Computed values

CsNaMg2AsP (space group Imm2) | DFT-LDA | enthalpy of formation -0.7 eV per atom
monoclinic AlPtY₂ (space group P2₁/m, no. 11) | r²SCAN | reflectance (λ = 450 nm) 38 % | reflectance (λ = 550 nm) 55 % | reflectance (λ = 633 nm) 58 % | reflectance (λ = 650 nm) 59 %
Zr5TiZn3 (space group P63/mcm) | r²SCAN | enthalpy of formation -0.2 eV per atom
Ca2SnO2S2 (space group C2/m), holes | r2SCAN + SOC | thermopower at 300 K for a doping level of 1e+18 cm⁻³ 652 μV/K | thermopower at 300 K for a doping level of 1e+19 cm⁻³ 454 μV/K | thermopower at 300 K for a doping level of 1e+20 cm⁻³ 257 μV/K | thermopower at 300 K for a doping level of 1e+21 cm⁻³ 95 μV/K
triclinic Nb₄O₁₂V (space group P1, no. 1) | r2SCAN+U | valence-band effective DOS at 300 K 8.5e+20 cm^-3 | splitting between the top valence band and the next same-spin band 1.03 eV | energy separation between the spin-up and spin-down valence-band maxima 1.10 eV
Ba7TiN6 (space group Pbcn) | r²SCAN | distance to the convex hull 35 meV/atom | E_coh per atom 4.28 eV per atom | ρ_calc 5.79 g/cm^3
post-perovskite CaIrO₃ | rev-vdW-DF2 | enthalpy of formation -1.9 eV per atom
LaAg4Al (space group Cmmm) | r²SCAN | K_0 87 GPa
MgNi2Ga (space group Fm-3m), on the lattice of MgPd2Ga | HSE | K_0 84 GPa
PbThI6 (space group P-31c) | r2SCAN+rVV10 shifted to the HSE06 gap | direct absorption edge (α = 1 μm⁻¹) 3.24 eV | calculated absorption onset relative to the band gap 0.31 eV | direct absorption edge (α = 10 μm⁻¹) 3.29 eV | absorption coefficient at 589 nm from direct transitions 0.00 per μm | ideal solar cell efficiency for a 0.5 μm thick absorber with direct absorption only 2.4 %
monoclinic Mg₃N₆NbTa₂ (space group C2/m, no. 12) | TM | calculated E_gap 0.0 eV
monoclinic BaO₃Si (space group C2/c, no. 15) | r²SCAN | distance to the convex hull 0.0 meV/atom | E_coh per atom 6.29 eV per atom | ρ_calc 4.14 g/cm^3 [observed: BaO3Si (P212121): density 4.4 g/cm³]
ScPt2Si2 (space group C2/m) | r²SCAN | elastic tensor component C44 51.1 GPa | elastic tensor component C55 60.9 GPa | elastic tensor component C66 69.0 GPa | elastic tensor component C15 3.4 GPa | elastic tensor component C25 -10.8 GPa | elastic tensor component C35 3.2 GPa
pyroxene Ge₂MnO₆Sr | r2SCAN+U | number of electrons in occupied 2p states per O atom 5.1 | occupied O 2p band centre relative to the VBM -4.01 eV
monoclinic Cs₆GaSb₃ (space group P2₁/m, no. 11) | r2SCAN+rVV10 | effective mass of electrons 0.46 m_e
orthorhombic O₂Ta₃ (space group Aem2, no. 39) | HSE | calculated E_gap 0.0 eV
Sr6Al7O16 (space group I-43d) | r²SCAN | centroid of the phonon DOS 387 cm^-1 | Debye temperature from the mean phonon frequency 742 K | max. phononic bandgap width 185 cm^-1 | zero-point vibrational energy (ZPVE) 71.9 meV/atom | specific isochoric heat capacity c_v at T = 298 K 0.549 J g⁻¹ K⁻¹
tetragonal Co₅Rh₄ (space group I4/mmm, no. 139) | GGA-PBEsol | calculated E_gap 0.0 eV
rhombohedral AgOSeY (space group R-3m, no. 166) | MACE-MPA-0 (machine-learned potential) | enthalpy of formation -1.9 eV per atom
monoclinic C₁₇H₁₄AgClN₂O₅ (space group P2₁/m, no. 11) | r2SCAN+rVV10 | principal EFG component V_zz at the Cl site 0.30 ×10²¹ V/m² | EFG asymmetry (Cl) 0.56 | Cl NQCC (absolute value) 0.590 MHz | highest-frequency Cl NQR line 0.310 MHz
tetragonal CuHoP₂ (space group P4/nmm, no. 129) | r²SCAN | nearest-neighbour bond length d(Cu–P) 2.38 Å | P–P nearest-neighbor distance 2.61 Å | nearest-neighbour bond length d(Ho–P) 2.84 Å
orthorhombic F₃Y (space group Cmcm, no. 63), conduction electrons | HSE06 + SOC | thermopower at 600 K for a doping level of 1e+18 cm⁻³ -638 μV/K | thermopower at 600 K for a doping level of 1e+19 cm⁻³ -440 μV/K | thermopower at 600 K for a doping level of 1e+20 cm⁻³ -248 μV/K | thermopower at 600 K for a doping level of 1e+21 cm⁻³ -98 μV/K
monoclinic FeGeSe (space group P2₁/c, no. 14), hole transport | r2SCAN + SOC (remark: The undoped crystal's own electrons and holes change the coefficient by 10 μV/K or more up to 10²⁰ per cm³ at 600 K and up to 10²⁰ at 900 K, and the second set's often at heavier doping and lower temperature too. Those values, of which some even have their sign reversed, hang on the gap, and on giving electrons and holes the same relaxation time. r2SCAN usually makes a gap too narrow) | thermopower at 600 K for a doping level of 1e+18 cm⁻³ -168 μV/K | thermopower at 600 K for a doping level of 1e+19 cm⁻³ 153 μV/K | thermopower at 600 K for a doping level of 1e+20 cm⁻³ 411 μV/K | thermopower at 600 K for a doping level of 1e+21 cm⁻³ 226 μV/K
orthorhombic ordered Na₀.₇₅Li₀.₂₅O (space group Amm2, no. 38) | HSE | volume per atom 14 A^3/atom